Computed values

Crystal; Symmetry; System; Functional; Remark; Result; experiment
Ag1 La2 Pd3 Sn4; P-4m2, No. 115; -; r2SCAN; -; bulk modulus B0 95 GPa; -
TiFe2Al; P4/mmm; -; LDA+SOC; -; calculated band gap 0.00 eV; -
Ba1 Bi1 Br1 Ca1; R-3m, No. 166; uniaxial strain ε = -1.5% along [1-100]; PBEsol; -; "directional harmonic mean hole mass ⟨1/mh*⟩⁻¹ 1.247 m₀; energy relative to the unstrained structure 0.796 meV/atom; longitudinal stress in uniaxial tension (+) or compression (−) -0.422 GPa"; -
CaCrF4; I4/mcm; at 300 K; r2SCAN+U; -; "single-grain lattice thermal conductivity κl (a axis, 100 nm grain) 3.5 W/mK; phonon thermal conductivity in the b direction inside one 100 nm grain 3.5 W/mK; κL ∥ c (within one 100 nm grain) 3.9 W/mK"; -
CuAlGeS4; I-4; electrons; HSE06 with spin–orbit coupling; -; "maximum PF/τ at room temperature 8.0 ×10¹⁰ W/(m K² s); maximum PF/τ at 600 K 24 ×10¹⁰ W/(m K² s); maximum PF/τ at 900 K 37 ×10¹⁰ W/(m K² s)"; -
Ba3Hf2O7; I4/mmm; interstitial O; HSE06; -; "(0/2-) transition level above the valence band 2.60 eV; (0/2-) transition level below the conduction band 2.59 eV"; -
MgAl2O4(001) (spinel type) covered by W(110); -; -; r2SCAN+rVV10; this method failed a lab check: a work of adhesion's change between two substrates; "interfacial cleavage energy 1.02 J/m2; work of adhesion (capped at twice the metal surface energy) 1.02 J/m2; θc 138 deg"; -
AlNbO4 (aluminium niobate); P2/c, No. 13; under biaxial strain of +2% in the (100) plane; PBEsol; -; "lowest zone-center optical phonon frequency (negative if imaginary) 144.0 1/cm; one-third of the trace of the high-frequency dielectric tensor 5.058; orientationally averaged refractive index in the long-wavelength limit 2.249"; -
Li4 N3 Ta1; Ibca, No. 73; -; r2SCAN; without LO-TO splitting; highest Γ-point phonon frequency 865 1/cm; -
amorphous Si4O5N2; -; interstitial Cu, mean over sites, Fermi level at the valence band's top, against fcc Cu; r2SCAN; "the same calculation in HSE06 failed its lab check in oxides; a learned potential made the glass"; "formation energy in charge state +2 1.05 eV; formation energy in charge state +1 0.35 eV; formation energy in charge state 0 3.16 eV; formation energy in charge state -1 5.34 eV"; -
SrY2O4 (strontium yttrium oxide); Cmcm, No. 63; at a temperature of 600 K; r2SCAN; -; "single-grain lattice thermal conductivity κl (a axis, 100 nm grain) 4.8 W/mK; phonon thermal conductivity in the b direction inside one 100 nm grain 2.8 W/mK; κL ∥ c (within one 100 nm grain) 2.3 W/mK"; -
ScPdB4; Pbam; -; r2SCAN; -; "interband ε2 at 3 eV 14; interband ε2 at 5 eV 7.2"; -
Sc4RuRh3; Pmmm; -; r2SCAN; -; heat of formation -0.98 eV per atom; -
Li5TlO4; P42/nmc; -; r2SCAN shifted to the HSE06 gap; -; "ordinary refractive index at 589 nm 1.96; index of refraction along c at a wavelength of 589 nm 1.95"; -
Ge2 Li1 O6 Y1; C2/c, No. 15; -; r2SCAN; -; "n-type DOS effective mass 0.47 m₀; Nc at room temperature 8.1e+18 cm⁻³; energy difference between the first and second conduction bands 1.62 eV; effective mass of holes 4.1 m₀; valence band DOS mass 4.7 m₀; Nv at room temperature 2.5e+20 cm⁻³"; -
FeAl (iron monoaluminide); P4/mmm, No. 123; -; r2SCAN; -; "theoretical density 5.44 g/cc; decomposition energy (negative if stable) 45 meV/atom; energy of cohesion 4.33 eV per atom; total density of states (TDOS) at EF 0.50 per eV per atom"; FeAl (Pm-3m): density = 5.6 g/cm³
Ba3P2 (barium phosphide); I-42d, No. 122; (110) slab, terminated by half a plane of Ba over Ba2P2, P, Ba, 2 P, Ba, P, Ba2P2, 6 Ba and Ba2P2, from the bulk band edges; HSE06; -; CBM depth below vacuum 2.05 eV; -
Hg1 Mo1 Ru1; I4mm, No. 107; at the lattice parameters of MoRuAu; HSE06; -; lowest zone-center optical phonon frequency (negative if imaginary) 153.6 1/cm; -
Sc3PSe2; C2/m; -; r2SCAN; -; "Sc 3d projected DOS at the Fermi level (states/eV per Sc atom) 0.84; P 3p projected DOS at the Fermi level (states/eV per P atom) 0.039; Se 4p projected DOS at the Fermi level (states/eV per Se atom) 0.065"; -
GaAs covered by a-B2O3; -; -; r2SCAN with hybrid band edges; "a learned potential made the glass; this method failed its lab check"; "conduction band offset (B2O3 relative to GaAs) 3.927 eV; valence band offset (hole barrier) 5.225 eV"; -
SiC(100) (F-43m)/NiO(100) interface; -; -; r2SCAN+rVV10; -; "work of separation (WoS) 2.89 J/m2; d_min (film–substrate) 1.70 Å; interface dipole potential 1.33 eV"; -
Cd2 Te3 Zn1; Cc, No. 9; point defect V_Zn; HSE06; further charges may be stable; "(2+/0) transition level above the valence band 0.09 eV; (2+/0) transition level below the conduction band 1.67 eV; (0/2-) transition level above the valence band 0.45 eV; (0/2-) transition level below the conduction band 1.32 eV"; -
Cu3GaAl2Se6; C2; N on Se's site, site 4c at 0.08 0.38 0.67, in the growth that favours it most; r2SCAN with HSE06 band edges; -; "defect formation energy at the valence band maximum (q = 0) 2.90 eV; defect formation energy at the valence band maximum (q = -1) 2.98 eV"; -
ErCl3 (erbium(III) chloride); C2/m, No. 12; -; r2SCAN+rVV10; -; "elastic constant C11 32.4 GPa; elastic constant C12 17.1 GPa; elastic constant C13 4.5 GPa; elastic constant C22 33.6 GPa; elastic constant C23 3.8 GPa; elastic constant C33 18.5 GPa"; -